Calculated properties

Within rev-vdW-DF2, KLiMgSbP (P4/nmm, tetragonal) is found to have a magnetic moment per formula unit of 0.00 μB.

Within PBE+U, Cs2Ni3TiF12 (R-3m, rhombohedral) (remark: another spin order may be lower) is found to have a magnetic moment per formula unit of 2.00 μB.

Within r²SCAN, ScZr2Ga (P4/mmm, tetragonal) (remark: the magnetic order is undecided) is found to have a magnetic moment per formula unit of 0.00 μB.

Hf6ON2 (P-31m, trigonal) was studied in r²SCAN, where its magnetic moment per formula unit equals 0.00 μB.

Pd2Cu3Hg2 (Cmmm, orthorhombic) was studied in r²SCAN, where its magnetic moment per formula unit equals 0.00 μB.

Al2WN4 (I-42d, tetragonal) was studied in r²SCAN, where its magnetic moment per formula unit equals 0.00 μB.

Cs2LiAlP2 (Ibam, orthorhombic) was studied in r²SCAN+rVV10, where its magnetic moment per formula unit equals 0.00 μB.

Th4MoReC4 (Cm, monoclinic) was studied in r²SCAN, where its magnetic moment per formula unit equals 0.00 μB.

Within r²SCAN+U, Na2FeAlO4 (C2221, orthorhombic) is found to have a magnetic moment per formula unit of 0.00 μB.

MnGe2S4 (R-3m, rhombohedral) was studied in r²SCAN+rVV10, where its magnetic moment per formula unit equals 0.00 μB.

Within PBEsol, Fe4Cu2AlGa5 (I4/mmm) (remark: another spin order may be lower) is found to have a magnetic moment per formula unit of 1.70 μB.

Mn2Pt3Cu (Pmmm, orthorhombic) was studied in r²SCAN, where its magnetic moment per formula unit equals 0.00 μB.

Within r²SCAN+rVV10, LiGe2As3 (Cc) is found to have a magnetic moment per formula unit of 0.00 μB.

CoMn (Pm-3m, cubic) was studied in mBEEF, where its magnetic moment per formula unit equals 4.17 μB.

MoFe2B4 (Immm, orthorhombic) was studied in PBE (remark: other calculations of this phase find no net moment), where its magnetic moment per formula unit equals 1.39 μB.

Within r²SCAN, HfTi2O (C2/c, monoclinic) is found to have a magnetic moment per formula unit of 0.00 μB.

Ta3IrB6 (Pmm2) was studied in PBE, where its magnetic moment per formula unit equals 0.00 μB.

Within r²SCAN, VZr2F11 (Ibam, orthorhombic) (remark: another spin order may be lower) is found to have a magnetic moment per formula unit of 2.00 μB.

Fe5Co3 (C2, monoclinic) was studied in r²SCAN, where its magnetic moment per formula unit equals 19.35 μB.

Fe4O5 (Cmcm, orthorhombic) was studied in PBEsol (remark: in its own antiferromagnetic order), where its magnetic moment per formula unit equals 0.00 μB.

Ta5Fe (P4/mmm, tetragonal) was studied in PBEsol, where its magnetic moment per formula unit equals 0.39 μB.

SrZn2N2 (I41/amd, tetragonal) was studied in r²SCANh, where its magnetic moment per formula unit equals 0.00 μB.

Within PBEsol, ZrMnPt2 (I-4m2) is found to have a magnetic moment per formula unit of 3.59 μB.

Within AM05, Cs2KMoCl6 (Fm-3m) (remark: other calculations of this phase find no net moment) is found to have a magnetic moment per formula unit of 3.0 μB.

PtO(NO3)2 (I-4, tetragonal) was studied in r²SCAN+rVV10, where its magnetic moment per formula unit equals 0.00 μB.

NbCr2S6 (C2/m, monoclinic) was studied in r²SCAN+rVV10 (remark: another spin order may be lower), where its magnetic moment per formula unit equals 5.12 μB.

Within r²SCAN+rVV10, Pt5Cd (Cmmm, orthorhombic) is found to have a magnetic moment per formula unit of 0.00 μB.

PdMnO2 (R-3m, rhombohedral) was studied in r²SCAN (remark: another spin order may be lower), where its magnetic moment per formula unit equals 3.83 μB.

Within r²SCAN+rVV10, Cs2CuInBi2 (Ibam, orthorhombic) is found to have a magnetic moment per formula unit of 0.00 μB.

Within r²SCAN+U, CuRhO2 (P63/mmc, hexagonal) is found to have a magnetic moment per formula unit of 0.00 μB.

Within r²SCAN, Hf2Rh4GaSb (P4/mmm) is found to have a magnetic moment per formula unit of 0.00 μB.

CuTa2S4 (Pnma) was studied in r²SCAN+D4, where its magnetic moment per formula unit equals 0.00 μB.